Simulation summary

Task: estimate the r2SCAN+rVV10 result for the ZrTe5 (010) (Cmcm)/Ag3PSe4 (010) (Pmn21) interface (remark: this method failed a lab check: work of separation).
Answer: work per unit area to separate the interface into two free surfaces 0.254 J/m2

Task: estimate the r2SCAN+rVV10 result for the KHoS2 (10-14) (R-3m)/Nb2O5 (100) (C2/c) interface.
Answer: work per unit area to separate the interface into two free surfaces 0.720 J/m2, shortest distance across the interface 2.31 Å and dipole-induced potential shift at the interface -0.800 eV

Task: estimate the r2SCAN+rVV10 result for Fm-3m Cu(111) on R-3m GeSb2Te4(0001) (remark: this method failed a lab check: work of separation).
Answer: work per unit area to separate the interface into two free surfaces 1.10 J/m2

Q: What does r2SCAN+rVV10 give for the MgTe (11-20) (P63mc)/ZrO2 (001) (P42/nmc) interface?
A: The work per unit area to separate the interface into two free surfaces is 0.80 J/m2, the shortest distance across the interface is 1.95 Å and the dipole-induced potential shift at the interface is 0.30 eV.

Task: estimate the r2SCAN+rVV10 result for the Ag (111) (Fm-3m)/Li3P (10-10) (P63/mmc) interface (remark: this method failed a lab check: work of separation).
Answer: work per unit area to separate the interface into two free surfaces 0.763 J/m2

Q: What does r2SCAN+rVV10 give for the HfTe3 (001) (P21/m)/Ba2SnO4 (001) (I4/mmm) interface (remark: this method failed a lab check: work of separation)?
A: The work per unit area to separate the interface into two free surfaces is 0.390 J/m2.

Task: estimate the r2SCAN+rVV10 result for Fm-3m GdSb(100) on Fm-3m PbTe(100) (remark: this method failed a lab check: work of separation).
Answer: work per unit area to separate the interface into two free surfaces 1.10 J/m2

Task: estimate the r2SCAN+rVV10 result for the YF3 (010) (Pnma)/Ca4P2O (001) (I4/mmm) interface.
Answer: work per unit area to separate the interface into two free surfaces 0.47 J/m2, shortest distance across the interface 2.32 Å and dipole-induced potential shift at the interface 0.39 eV

Task: estimate the r2SCAN+rVV10 result for the ZrSe3 (001) (P21/m)/AlN (11-20) (P63mc) interface.
Answer: work per unit area to separate the interface into two free surfaces 0.407 J/m2, shortest distance across the interface 2.86 Å and dipole-induced potential shift at the interface -0.615 eV

Q: What does r2SCAN+rVV10 give for the TlErS2 (0001) (R-3m)/La2SiO5 (100) (P21/c) interface?
A: The work per unit area to separate the interface into two free surfaces is 0.363 J/m2, the shortest distance across the interface is 2.82 Å and the dipole-induced potential shift at the interface is 0.997 eV.

Q: What does r2SCAN+rVV10 give for F-43m ZnTe(110) on Pm-3m BaSnO3(110), fit 2?
A: The work per unit area to separate the interface into two free surfaces is 1.12 J/m2, the shortest distance across the interface is 1.97 Å and the dipole-induced potential shift at the interface is 0.765 eV.

Task: estimate the r2SCAN+rVV10 result for P63/mmc WB2(10-12) on Fm-3m TaN(100).
Answer: work per unit area to separate the interface into two free surfaces 3.64 J/m2, shortest distance across the interface 2.15 Å and work function of WB2 minus that of TaN 1.65 eV

Q: What does r2SCAN+rVV10 give for P63/mmc CrSb(10-10) on I4/mmm WSi2(101)?
A: The work per unit area to separate the interface into two free surfaces is 2.04 J/m2, the shortest distance across the interface is 2.56 Å and the work function of CrSb minus that of WSi2 is -0.21 eV.

Task: estimate the r2SCAN+rVV10 result for the CaF2 (111) (Fm-3m)/TiS2 (0001) (P-3m1) interface.
Answer: work per unit area to separate the interface into two free surfaces 0.247 J/m2, shortest distance across the interface 2.89 Å and dipole-induced potential shift at the interface -0.0561 eV

Q: What does r2SCAN+rVV10 give for the Pt3Ge2 (100) (Pnma)/Sb (0001) (R-3m) interface?
A: The work per unit area to separate the interface into two free surfaces is 1.55 J/m2, the shortest distance across the interface is 2.56 Å and the work function of Pt3Ge2 minus that of Sb is 0.801 eV.